{"formula": "BaTiAs2", "sg": "P63/mmc", "case": "+2.4% biaxial strain in the (0001) plane", "xc": "HSE06", "lowest zone-centre optic mode frequency (negative when imaginary) [1/cm]": 65.28}
{"formula": "CdZn3O4", "sg": "P-4m2", "xc": "LDA", "lowest zone-centre optic mode frequency (negative when imaginary) [1/cm]": 65.21}
{"formula": "Cs2RbNi3H9", "sg": "R-3m, No. 166", "xc": "MACE-MPA-0 (machine-learned potential)", "lowest zone-centre optic mode frequency (negative when imaginary) [1/cm]": -601.4}
{"formula": "NbPt2", "sg": "Immm, No. 71", "case": "-0.8% isotropic strain within the (001) plane", "xc": "PET-MAD-S 1.6 (machine-learned potential)", "lowest zone-centre optic mode frequency (negative when imaginary) [1/cm]": 101.8}
{"formula": "Mn2Au4Ni3", "sg": "C2/m, No. 12", "xc": "PET-OMat-S (machine-learned potential)", "lowest zone-centre optic mode frequency (negative when imaginary) [1/cm]": 59.00}
{"formula": "PtPdAgAl", "sg": "P4mm, No. 99", "xc": "PBEsol", "lowest zone-centre optic mode frequency (negative when imaginary) [1/cm]": 86.15, "phonon-limited in-plane resistivity ρab at 300 K [uOhm cm]": 4.315, "phonon-limited electrical resistivity ρc at 300 K [uOhm cm]": 3.359, "λ": 0.159, "conduction-electron mean free path at 300 K [nm]": 30.82}
{"formula": "Au2AgSn", "sg": "P4/mmm, No. 123", "xc": "PBEsol", "lowest zone-centre optic mode frequency (negative when imaginary) [1/cm]": 59.88, "phonon-limited in-plane resistivity ρab at 300 K [uOhm cm]": 11.15, "phonon-limited electrical resistivity ρc at 300 K [uOhm cm]": 11.69, "λ": 0.467, "conduction-electron mean free path at 300 K [nm]": 10.99}
{"formula": "pseudowollastonite-type strontium metasilicate", "case": "+3.6% biaxial strain in (001), no Poisson relaxation", "xc": "PBEsol", "lowest zone-centre optic mode frequency (negative when imaginary) [1/cm]": 72.59, "average electronic part of the relative permittivity": 2.744, "long-wavelength index of refraction (isotropic average)": 1.657, "measured": "unstrained SrSiO3 (C2/c): refractive index 1.637 (at 589 nm, greatest principal value)"}
{"formula": "Sn2Pb3Si3", "sg": "Cmm2", "case": "-0.5% biaxial strain in the (001) plane", "xc": "PET-MAD-S 1.6 (machine-learned potential)", "lowest zone-centre optic mode frequency (negative when imaginary) [1/cm]": 22.98}
{"formula": "Mo2WSi6", "sg": "C222, No. 21", "xc": "HSE06", "lowest zone-centre optic mode frequency (negative when imaginary) [1/cm]": 181.7}
{"formula": "MgCd2Se3", "sg": "Cmc21, No. 36", "case": "-1% isotropic strain within the (001) plane", "xc": "HSE06", "lowest zone-centre optic mode frequency (negative when imaginary) [1/cm]": 39.70}
{"formula": "SrTiIrIn", "sg": "F-43m, No. 216", "xc": "N12", "lowest zone-centre optic mode frequency (negative when imaginary) [1/cm]": 103.8, "birefringence (ne − no)": 0.000}
{"formula": "KTlS5", "sg": "Cm, No. 8", "case": "constrained to the RbTlS5 lattice", "xc": "r2SCAN", "lowest zone-centre optic mode frequency (negative when imaginary) [1/cm]": 39.70, "average electronic part of the relative permittivity": 4.444, "long-wavelength index of refraction (isotropic average)": 2.108}
{"formula": "BiSeBr", "sg": "P63mc", "case": "+2.25% biaxial strain in the (0001) plane", "xc": "r²SCAN+D3(BJ)", "lowest zone-centre optic mode frequency (negative when imaginary) [1/cm]": 18.66}
{"formula": "HgSb2S2Cl2", "sg": "C2/m, No. 12", "case": "constrained to the HgSb2Se2Cl2 lattice", "xc": "r2SCAN", "lowest zone-centre optic mode frequency (negative when imaginary) [1/cm]": -59.33, "average electronic part of the relative permittivity": 6.484, "long-wavelength index of refraction (isotropic average)": 2.546}
{"formula": "MgYZn4", "sg": "P6/mmm, No. 191", "xc": "HSE06", "lowest zone-centre optic mode frequency (negative when imaginary) [1/cm]": 84.84}